Q: What does HSE06 give for KLiMnCl6 [P312, No. 149]?
A: The unit cell volume (9 atoms) is 242.0 Å³.

Task: estimate the PBEsol result for C2Si3 [Imm2, No. 44].
Answer: unit cell volume (20 atoms) 236.2 Å³

Q: What does revPBE+D3 give for K3B6O10Cl [R3m, No. 160]?
A: The unit cell volume (hexagonal axes, 60 atoms) is 793.8 Å³.

Task: estimate the revPBE result for GaVC2 [P3m1, No. 156].
Answer: unit cell volume (Z = 3) 153.3 Å³

Task: estimate the PET-OMAD-S (machine-learned potential) result for ZrPdSn [F-43m, No. 216].
Answer: unit cell volume (12 atoms) 250.7 Å³ and volume per atom 20.89 Å³

Task: estimate the r²SCAN+U result for BaCo3V2O8(OH)2 [R-3m, No. 166].
Answer: unit cell volume (hexagonal axes) 638.3 Å³, number of atoms in the cell 54 and volume per atom 11.82 Å³

Task: estimate the PBEsol result for Nd2Li3Ag [R-3m, No. 166].
Answer: unit cell volume (hexagonal axes, 18 atoms) 397.9 Å³

Task: estimate the MACE-MPA-0 (machine-learned potential) result for KLuO2 [P63/mmc, No. 194].
Answer: unit cell volume (8 atoms) 124.1 Å³